DFT results

Ag2PtBr6 (P-3), element: Br | PET-MAD, harmonic (on a structure that the potential relaxed and DFT didn't) | MLIP-predicted lowest ω_opt(Γ) (< 0 if imaginary): 14 cm-1 | MLIP highest zone-center phonon frequency without the non-analytical correction: 225 cm-1 | lowest phonon frequency at cell-doubling wavevectors from a machine-learning potential (negative if imaginary): 8 cm-1 | most negative phonon frequency (MLIP, 0 if no imaginary modes): 0 cm-1 | highest phonon frequency from a machine-learned interatomic potential: 230 cm-1 | mean phonon frequency ⟨ω⟩ (MLIP): 105 cm-1
GdZrIr2H4 (Amm2), element: H | a learned potential, harmonic, on a structure that the potential relaxed and DFT didn't | MLIP-predicted lowest ω_opt(Γ) (< 0 if imaginary): 105 cm-1 | MLIP highest zone-center phonon frequency without the non-analytical correction: 1835 cm-1 | lowest phonon frequency at cell-doubling wavevectors from a machine-learning potential (negative if imaginary): 21 cm-1 | most negative phonon frequency (MLIP, 0 if no imaginary modes): 0 cm-1 | highest phonon frequency from a machine-learned interatomic potential: 1838 cm-1 | mean phonon frequency ⟨ω⟩ (MLIP): 667 cm-1
RuBe2Zn (Fm-3m) | a learned potential, harmonic, on a structure that the potential relaxed and DFT didn't | MLIP-predicted lowest ω_opt(Γ) (< 0 if imaginary): 195 cm-1 | MLIP highest zone-center phonon frequency without the non-analytical correction: 443 cm-1 | lowest phonon frequency at cell-doubling wavevectors from a machine-learning potential (negative if imaginary): 76 cm-1 | most negative phonon frequency (MLIP, 0 if no imaginary modes): 0 cm-1 | highest phonon frequency from a machine-learned interatomic potential: 474 cm-1 | mean phonon frequency ⟨ω⟩ (MLIP): 288 cm-1
BaSrAu2Sb2 (P-6m2) | PET-MAD, harmonic, on a structure that the potential relaxed and DFT didn't | MLIP-predicted lowest ω_opt(Γ) (< 0 if imaginary): 43 cm-1 | MLIP highest zone-center phonon frequency without the non-analytical correction: 144 cm-1 | lowest phonon frequency at cell-doubling wavevectors from a machine-learning potential (negative if imaginary): 28 cm-1 | most negative phonon frequency (MLIP, 0 if no imaginary modes): 0 cm-1 | highest phonon frequency from a machine-learned interatomic potential: 168 cm-1 | mean phonon frequency ⟨ω⟩ (MLIP): 90 cm-1